[r2SCAN] monoclinic TiNaSe4 [#14]: Se–Se nearest-neighbor distance = 2.35 Å, dNN(Ti–Se) = 2.39 Å, dNN(Na–Se) = 2.99 Å